Simulation summary

formula  symmetry  theory  result
Ba2FeNbO6 (barium ferroniobate)  Fm-3m  r2SCAN+U  mean vibrational wavenumber of the Ba sublattice 114 cm^-1; mean vibrational wavenumber of the Fe sublattice 222 cm^-1; mean vibrational wavenumber of the Nb sublattice 250 cm^-1; mean vibrational wavenumber of the O sublattice 381 cm^-1
TiNi2Cu  Pmmn  DFT-r2SCAN  mean vibrational wavenumber of the Ti sublattice 226 cm^-1; mean vibrational wavenumber of the Ni sublattice 190 cm^-1; mean vibrational wavenumber of the Cu sublattice 188 cm^-1
GaTi4N3  P63/mmc  DFT-r2SCAN  mean vibrational wavenumber of the Ga sublattice 148 cm^-1; mean vibrational wavenumber of the Ti sublattice 286 cm^-1; mean vibrational wavenumber of the N sublattice 553 cm^-1
Ag6MgF12  R-3  DFT-r2SCAN  DOS-weighted average phonon frequency ω_av 198 cm^-1; θ_D (from mean phonon frequency) 379 K; largest phonon band gap 26 cm^-1; zero-point vibrational energy 36.7 meV atom⁻¹; specific heat at constant volume at 298 K 0.480 J g⁻¹ K⁻¹
Fe2Si  P-3m1  DFT-r2SCAN  mean vibrational wavenumber of the Fe sublattice 257 cm^-1; mean vibrational wavenumber of the Si sublattice 326 cm^-1
K2AgP  Cmcm  r2SCAN+rVV10  mean vibrational wavenumber of the K sublattice 109 cm^-1; mean vibrational wavenumber of the Ag sublattice 97 cm^-1; mean vibrational wavenumber of the P sublattice 213 cm^-1
Sc2AlVO6  R3  r2SCAN+U  mean vibrational wavenumber of the Sc sublattice 279 cm^-1; mean vibrational wavenumber of the Al sublattice 393 cm^-1; mean vibrational wavenumber of the V sublattice 303 cm^-1; mean vibrational wavenumber of the O sublattice 449 cm^-1
Sr2YFeO5  Cmc21  r2SCAN+U  mean vibrational wavenumber of the Sr sublattice 141 cm^-1; mean vibrational wavenumber of the Y sublattice 197 cm^-1; mean vibrational wavenumber of the Fe sublattice 267 cm^-1; mean vibrational wavenumber of the O sublattice 374 cm^-1